First-principles data

monoclinic SrLaMgRuO6 (space group No. 7) by r2SCAN and HSE06 => strongest infrared line 583 cm-1, strongest infrared line's intensity 1188 km/mol, total infrared intensity 10108 km/mol, highest polar longitudinal frequency 741 cm-1
tetragonal Y2FeGa8 (space group No. 123) by r²SCAN => shear modulus 51.2 GPa, Young's modulus 126 GPa, Poisson ratio 0.23, density 6.63 g/cm³, hydrostatic bulk modulus 78.1 GPa, universal anisotropy index 0.06
orthorhombic ZrTaNb3 (space group No. 63) by r²SCAN => absorption of a small sphere in water (400 to 700 nm) 16 μm²/μm³, absorption of a small sphere in water (700 to 1350 nm) 3.4 μm²/μm³
monoclinic LaBi5O9 (space group No. 8) by r²SCAN => refractive indices for light polarised (at θ = 84° from z and φ = 0° from x) 2.330, refractive indices for light polarised (at θ = 6° from z and φ = 180° from x) 2.385, refractive indices for light polarised (along b) 2.424
tetragonal YPt5Sb (space group No. 123) by r²SCAN => phonon-limited resistivity at 300 K 17.0 μΩ cm
cubic ScO (space group No. 225) by r²SCAN => interband ε2 (0.5 eV) 4.2, interband ε2 (0.75 eV) 3.6, interband ε2 (1 eV) 2.7, interband ε2 (1.25 eV) 2.1, interband ε2 (1.5 eV) 1.6, interband ε2 (2 eV) 1.1
MgHgZnSe3 (space group P3m1) by r²SCAN => lattice constant a 4.195 Å, lattice constant c 10.28 Å
hexagonal VPt3 (space group No. 194) by r²SCAN => energy above competing phases 25 meV/atom, states at Fermi level 1.14 per eV per atom
Fm-3m ScSe(100) on Fm-3m Rb2Se(110) by r2SCAN+rVV10 => shortest distance across 2.76 Å, interface dipole 1.44 eV
NbSe2Cl2 (space group P-1), O on Cl's site, site 2i at 0.16 0.99 0.78, in the growth that favours it most by r2SCAN+rVV10 with HSE06 band edges => formation energy with Fermi level at valence band top (charge 0) 1.42 eV, formation energy with Fermi level at valence band top (charge -1) 2.71 eV
tetragonal La2SnO (space group No. 129) by HSE => formation energy -1.88 eV/atom
monoclinic Nb2P4O15 (space group No. 4), carbon dopant on an oxygen site (C_O), on the 2a site, fractional coordinates 0.48, 0.77, 0.72 by r2SCAN with HSE06 band edges (remark: further charges may be stable) => emission width at 300 K (electron capture at charge +2) 0.79 eV